Simulation summary

Task: estimate the r2SCAN meta-GGA result for Sc2C (R-3m).
Answer: unit cell volume (hexagonal axes, 9 atoms) 160.2 Å³

Task: estimate the DFT (PBEsol) result for lonsdaleite germanium.
Answer: unit cell volume 91.25 Å³ and number of atoms in the cell 4

Q: What does PET-OMat-S (machine-learned potential) give for orthorhombic CdY$_{3}$N (Pmmm, #47)?
A: The unit cell volume (5 atoms) is 114.6 Å³.

Q: What does DFT (PBEsol) give for tetragonal Sc$_{4}$In$_{2}$SbAs (P4/mmm, #123)?
A: The cell volume is 168.7 Å³ and the number of atoms in the cell is 8.

Task: estimate the r2SCAN+rVV10 result for TaSe2 (P-6m2).
Answer: unit cell volume (12 atoms) 267.5 Å³

Q: What does r2SCAN+rVV10 give for TiRuS3 (C2/m)?
A: The volume of the conventional unit cell (Z = 4) is 342.4 Å³.

Q: What does LAK give for Hf (Fm-3m)?
A: The cell volume is 94.40 Å³, the number of atoms in the cell is 4 and the volume per atom is 23.60 Å³.

Q: What does r2SCAN+U give for triclinic LiSr$_{8}$Cu$_{3}$(AsO$_{4}$)$_{7}$(SO$_{4}$) (P1, #1)?
A: The conventional cell volume is 795.1 Å³ and the number of atoms in the cell is 52.

Task: estimate the r2SCAN+rVV10 result for trigonal Ag$_{4}$HfTiSe$_{6}$ (P3, #143).
Answer: volume of the unit cell (12 atoms) 277.4 Å³

Task: estimate the DFT (PBEsol) result for cubic MgZrCo$_{2}$ (Fm$\bar{3}$m, #225).
Answer: conventional cell volume (16 atoms) 225.7 Å³ and volume per atom 14.11 Å³

Task: estimate the DFT-LDA result for tetragonal MgHg$_{2}$ZnTe$_{4}$ (I$\bar{4}$2m, #121).
Answer: cell volume 510.9 Å³ and number of formula units Z 2

Q: What does MACE-MPA-0 (machine-learned potential) give for orthorhombic MoMn (Cmmm, #65)?
A: The cell volume is 55.00 Å³ and the number of atoms in the cell is 4.

Task: estimate the HSE06+D3 result for 3R-MoSe2 (R3m).
Answer: unit cell volume (hexagonal axes, Z = 3) 181.2 Å³

Task: estimate the r2SCAN+rVV10 result for rhombohedral Li$_{4}$Pd$_{2}$SnGe (R3m, #160).
Answer: unit cell volume (hexagonal axes) 350.6 Å³ and number of formula units Z 3

Task: estimate the DFT (PBEsol) result for rhombohedral Mg$_{5}$SSe$_{4}$ (R3m, #160).
Answer: unit cell volume (hexagonal axes) 762.2 Å³ and number of formula units Z 3

Q: What does r2SCAN meta-GGA give for LaIr2Zn4 (I4/mmm)?
A: The unit cell volume is 228.1 Å³ and the number of formula units Z is 2.

Task: estimate the PET-OMat-S (machine-learned potential) result for monoclinic ordered Ta$_{0.5}$Nb$_{0.5}$Bi (Cm, #8).
Answer: volume of the unit cell 373.6 Å³ and number of atoms in the cell 16

Task: estimate the PBE+D3(BJ) result for W4S3Se5 (Cm).
Answer: cell volume 454.0 Å³ and number of atoms in the cell 24

Task: estimate the r2SCAN meta-GGA result for rhombohedral Li8USe6 (R-3, #148).
Answer: volume of the unit cell (hexagonal axes) 902.2 Å³ and number of formula units Z 3

Q: What does DFT (PBEsol) give for WV4C5 (P-6m2)?
A: The unit cell volume (Z = 1) is 93.04 Å³.

Q: What does r2SCAN+D3(BJ) give for trigonal InSnSe$_{3}$ (P$\bar{3}$1m, #162)?
A: The volume of the unit cell (10 atoms) is 278.1 Å³.

Task: estimate the OFR2 result for cubic lutetium pyrosilicate (Fd$\bar{3}$m, #227).
Answer: volume of the unit cell 861.7 Å³ and number of formula units Z 8

Task: estimate the MACE-MPA-0 (machine-learned potential) result for rhombohedral In$_{2}$PbMo$_{2}$O$_{8}$ (R$\bar{3}$m, #166).
Answer: unit cell volume (hexagonal axes, 39 atoms) 771.0 Å³

Q: What does PET-MAD-S 1.6 (machine-learned potential) give for omeiite (OsAs$_{2}$) (Pnnm, #58)?
A: The conventional cell volume is 103.4 Å³ and the number of atoms in the cell is 6.

Q: What does PET-OMat-S (machine-learned potential) give for orthorhombic CeRu2CP (Cmcm, #63)?
A: The cell volume (Z = 4) is 302.5 Å³.

Q: What does r2SCAN+rVV10 give for cubic potassium bismuthide (Fm$\bar{3}$m, #225)?
A: The cell volume (Z = 4) is 620.2 Å³ and the volume per atom is 38.76 Å³.

Q: What does optB86b-vdW give for GaAl (Cmmm)?
A: The volume of the unit cell (4 atoms) is 70.47 Å³ and the volume per atom is 17.62 Å³.

Task: estimate the r2SCAN+U result for rhombohedral Ni$_{2}$CoFe$_{3}$(PO$_{4}$)$_{6}$ (R3, #146).
Answer: conventional cell volume (hexagonal axes) 1282 Å³ and number of atoms in the cell 108

Q: What does r2SCAN meta-GGA give for orthorhombic GdMn$_{2}$PN (Cmcm, #63)?
A: The unit cell volume (Z = 4) is 282.4 Å³ and the volume per atom is 14.12 Å³.

Task: estimate the AM05 result for cubic KLaHf$_{2}$O$_{6}$ (Fm$\bar{3}$m, #225).
Answer: unit cell volume 549.9 Å³, number of atoms in the cell 40 and volume per atom 13.75 Å³

Task: estimate the r2SCAN meta-GGA result for zinc-blende SiGe.
Answer: unit cell volume 171.6 Å³, number of formula units Z 4 and volume per atom 21.46 Å³

Task: estimate the BLYP result for hexagonal bismuth tellurochloride (P6$_{3}$mc, #186) (remark: it relaxed far from the starting structure).
Answer: unit cell volume (6 atoms) 323.0 Å³